Computed values

Compound	Symmetry	Functional	Remark	Bulk elastic modulus [GPa]	observed
AuSbSr	P6_3/mmc	r2SCAN+rVV10	-	57	-
Br2Cs2MnO6V2	Cmm2	r2SCAN+U	-	27	-
Te5Zr	Cmcm	r2SCAN	-	18	-
PtSc2Y	Cmcm	r2SCAN	-	72	-
BiFeO6SrZr	R3	PET-OMat-S (machine-learned potential)	not the ground state	118	-
Ga5HfRh	P4/mmm	r2SCAN	-	121	-
InOSc2Ti	P4/mmm	HSE06	-	106	-
Co3In2Pd2	C2/m	PBEsol	-	151	-
Al4PtRuY2	Amm2	r2SCAN	-	96	-
MoNbO6Sr2	C2/m	r2SCAN+U	-	169	-
IrNiY	Imma	r2SCAN	-	171	-
Bi3La4O2Sr2	I4/mmm	r2SCAN+rVV10	-	57	-
CaP5	P21/m	r2SCAN	-	43	-
wurtzite AlN	-	optB88-vdW	-	197	bulk modulus = 207.9 GPa (hexagonal)
BeCdS4Zn2	I-42m	B3LYP+SOC	-	70	-
KPSr	F-43m	PBEsol	-	29	-
Mg4S5Zn	R3m	PBEsol	-	61	-
As2La6S3Sb	C2/m	r2SCAN+rVV10	-	75	-
Al9Ni2Y	I4_1/amd	r2SCAN	-	107	-
HfN4TiZr2	I4/mmm	SevenNet-0 (machine-learned potential)	-	275	-
Ag2CoCuO4	P2/m	r2SCAN+U	-	170	-
BiSbO3	Pnnm	r2SCAN+rVV10	-	36	-
AlAuTe4Zn2	I-42m	r2SCAN	-	52	-
B8O	Pm	r2SCAN	-	216	-